DFT results

* ScInV2O8 (space group P-3m1, trigonal): DFT-r2SCAN magnetic moment 0.00 μB/formula unit
* antimony oxybromide (space group P4/nmm, tetragonal): r²SCAN+D4 total spin moment 0.00 μB/formula unit
* gadolinium phosphide (space group Fm-3m, cubic): SCAN+rVV10 (remark: other calculations of this phase find no net moment) total magnetic moment 7.00 μB per formula unit
* ZnCoF6 (space group R-3): DFT-r2SCAN magnetic moment 0.00 μB per formula unit
* BiAsO3 (space group Cc): r²SCAN+D4 magnetic moment per formula unit 0.00 μB
* Hf7C5Cl4 (space group P-3m1, trigonal): DFT-PBEsol net magnetic moment 0.00 μB per formula unit
* K2PuCl6 (space group P-1, triclinic): r²SCAN+rVV10 net moment 4.00 μB/formula unit
* Ti2AlGe3 (space group Pmmn, orthorhombic): DFT-r2SCAN net magnetic moment 0.00 μB/formula unit
* MnPd2PtNi4 (space group P4/mmm, tetragonal): DFT (LDA) (remark: another spin order may be lower) magnetic moment per formula unit 5.30 μB
* YCoGeO5 (space group Pbam, orthorhombic): DFT-r2SCAN magnetic moment 0.00 μB per formula unit
* MgMn5O8 (space group I-4m2, tetragonal): r²SCAN+U (remark: the magnetic order is undecided) total magnetic moment 5.00 μB/formula unit
* SrAg2SiTe4 (space group I-42m): DFT-r2SCAN total spin moment 0.00 μB per formula unit
* Na2PdPt2Se4 (space group Fmmm, orthorhombic): r²SCAN+rVV10 net moment 0.00 μB/formula unit
* TiSiO4 (space group I41/amd): r²SCAN+U net moment 0.00 μB/formula unit
* YNiGa3 (space group Pnma): DFT-PBE net magnetic moment 0.00 μB per formula unit
* Tm2SnTe (space group I41/amd, tetragonal): DFT-r2SCAN (remark: 4f moments left out) total spin moment 0.00 μB/formula unit
* MnGa3 (space group P42/mnm, tetragonal): PBEsol+SOC (remark: other calculations of this phase find no net moment) total spin moment per formula unit 0.99 μB
* rutile nickel(II) fluoride (space group P42/mnm, tetragonal): mBJ net magnetisation per formula unit 0.00 μ_B
* MnPdPt2O6 (space group P2/m, monoclinic): r²SCAN+U magnetic moment 3.37 μB per formula unit
* GaAl2Sb3 (space group Cc, monoclinic): r²SCAN+rVV10 total spin moment 0.00 μB per formula unit
* MgMnGa2As2 (space group Pnma): DFT-PBE total spin moment 0.00 μB per formula unit
* NiPtF6 (space group R-3, rhombohedral): DFT-PBE net magnetic moment 2.0 μB/formula unit
* LiMgHf2B5 (space group P-3m1, trigonal): DFT-r2SCAN total spin moment 0.00 μB per formula unit
* chalcopyrite copper aluminum ditelluride: DFT-r2SCAN total spin moment 0.00 μB per formula unit